MACE-MPA-0 (machine-learned potential) run on Nb2NAsO [P2/m] (remark: doubtful: it relaxed to a cell whose proportions differ from the given one's by over 8%) finished: unit cell volume = 95.36 Å³, number of formula units Z = 1, volume per atom = 19.07 Å³